| crystal | space group | method | result |
|---|---|---|---|
| BiAl2SbO8 | Cmmm, no. 65 | r2SCAN | mean on-site interatomic force constant (IFC) for Bi 528 N/m; mean on-site interatomic force constant (IFC) for Al 249 N/m; mean on-site interatomic force constant (IFC) for Sb 601 N/m; mean on-site interatomic force constant (IFC) for O 252 N/m |
| potassium iron disulfide | C2/c, no. 15 | r2SCAN | mean on-site interatomic force constant (IFC) for K 21 N/m; mean on-site interatomic force constant (IFC) for Fe 205 N/m; mean on-site interatomic force constant (IFC) for S 119 N/m |
| nickel monogermanide | P63/mmc, no. 194 | r2SCAN | mean on-site interatomic force constant (IFC) for Ni 150 N/m; mean on-site interatomic force constant (IFC) for Ge 128 N/m |
| PdSiSe3 | C2/m, no. 12 | r2SCAN+rVV10 | mean on-site interatomic force constant (IFC) for Pd 176 N/m; mean on-site interatomic force constant (IFC) for Si 237 N/m; mean on-site interatomic force constant (IFC) for Se 154 N/m |